AuAlSb₄O₁₂ [P2/m]
functional: SevenNet-l3i5 (machine-learned potential)
cell volume V (Z = 1): 225.4 Å³

InSb₂S₄Cl [C2/m]
functional: DFT-r2SCAN
cell volume V (Z = 4): 807.4 Å³